DFT results

Nb on Zr's site in CsKZrS3 in C2/c was studied in r2SCAN+rVV10 with HSE06 band edges, where its zero-phonon energy for hole capture at a centre of charge 0 equals 1.69 eV, its structural relaxation energy after a defect of charge 0 captures a hole equals 0.52 eV, its average phonon energy for hole capture in charge state 0 equals 37 meV, its lower bound on the electron–phonon coupling strength (Huang–Rhys S) for hole capture at defect charge 0 equals 14.1, its classical hole capture barrier from the configuration coordinate diagram (initial charge 0) equals 0.66 eV and its peak emission energy E_em for hole capture at charge 0 (if radiative) equals 1.17 eV.

N_{O} in Bi₂P₄O₁₃ in C2/c, no. 15 (site 4e at 0 0.27 0.25) was studied in r2SCAN with HSE06 band edges, where its no-phonon line energy for electron trapping by the defect in charge state 0 equals 4.38 eV, its d_FC (electron capture, initial charge state 0) equals 1.54 eV, its mean phonon energy ħω for electron capture at q = 0 equals 92 meV, its S (Huang–Rhys, lower bound) for e⁻ capture at q = 0 equals 16.7, its classical barrier for nonradiative electron capture in the 0 charge state equals 1.31 eV and its emission peak energy for radiative electron capture in charge state 0 equals 2.84 eV.

Within r2SCAN+rVV10 with HSE06 band edges, F on Te's site in K2Te in Fm-3m is found to have a zero-phonon energy for hole capture at a centre of charge 0 of 2.07 eV, a structural relaxation energy after a defect of charge 0 captures a hole of 0.51 eV, an average phonon energy for hole capture in charge state 0 of 15 meV, a lower bound on the electron–phonon coupling strength (Huang–Rhys S) for hole capture at defect charge 0 of 33.8, a classical hole capture barrier from the configuration coordinate diagram (initial charge 0) of 1.19 eV and a peak emission energy E_em for hole capture at charge 0 (if radiative) of 1.56 eV.

V_{O} in Bi₃NbO₇ in P1̄, no. 2 (site 2i at 0.28 0.04 0.43) was studied in r2SCAN with HSE06 band edges (remark: further charges may be stable; By its imaginary polar vibration the perfect crystal would distort at 0 K, and these numbers are for the undistorted form), where its zero-phonon energy for hole capture at a centre of charge 0 equals 2.48 eV, its structural relaxation energy after a defect of charge 0 captures a hole equals 0.57 eV, its average phonon energy for hole capture in charge state 0 equals 48 meV, its classical hole capture barrier from the configuration coordinate diagram (initial charge 0) equals 1.59 eV, its peak emission energy E_em for hole capture at charge 0 (if radiative) equals 1.91 eV and its PL band width W(300 K) for hole capture by the 0 state equals 0.46 eV.

F_{O} in C₂₀H₁₄O₂ in P1̄, no. 2 was studied in r2SCAN+rVV10 with HSE06 band edges (remark: further charges may be stable), where its no-phonon line energy for electron trapping by the defect in charge state +1 equals 2.22 eV, its d_FC (electron capture, initial charge state +1) equals 0.20 eV, its mean phonon energy ħω for electron capture at q = +1 equals 88 meV, its classical barrier for nonradiative electron capture in the +1 charge state equals 5.16 eV, its emission peak energy for radiative electron capture in charge state +1 equals 2.02 eV and its full width at half maximum of the emission band at 300 K for electron capture at charge +1 equals 0.32 eV.

Within r2SCAN with HSE06 band edges, Niᵢ in 2H-BaNiO₃ in P6₃/mmc, no. 194 is found to have a no-phonon line energy for electron trapping by the defect in charge state +2 of 1.77 eV, a d_FC (electron capture, initial charge state +2) of 0.94 eV, an emission peak energy for radiative electron capture in charge state +2 of 0.82 eV and a full width at half maximum of the emission band at 300 K for electron capture at charge +2 of 0.53 eV.

V_{N} in Mg₂NbN₃ in C2/c, no. 15 (site 8f at 0.16 0.43 0.07) was studied in r2SCAN with HSE06 band edges (remark: further charges may be stable), where its no-phonon line energy for electron trapping by the defect in charge state +2 equals 1.38 eV, its d_FC (electron capture, initial charge state +2) equals 0.56 eV, its mean phonon energy ħω for electron capture at q = +2 equals 59 meV, its S (Huang–Rhys, lower bound) for e⁻ capture at q = +2 equals 9.5, its classical barrier for nonradiative electron capture in the +2 charge state equals 0.30 eV and its emission peak energy for radiative electron capture in charge state +2 equals 0.82 eV.

S_{Bi} in α-NaFeO2-type KBiS₂ was studied in r2SCAN+rVV10 with HSE06 band edges (remark: further charges may be stable), where its no-phonon line energy for electron trapping by the defect in charge state 0 equals 1.08 eV, its d_FC (electron capture, initial charge state 0) equals 0.58 eV, its mean phonon energy ħω for electron capture at q = 0 equals 19 meV, its S (Huang–Rhys, lower bound) for e⁻ capture at q = 0 equals 29.9, its classical barrier for nonradiative electron capture in the 0 charge state equals 0.11 eV and its emission peak energy for radiative electron capture in charge state 0 equals 0.50 eV.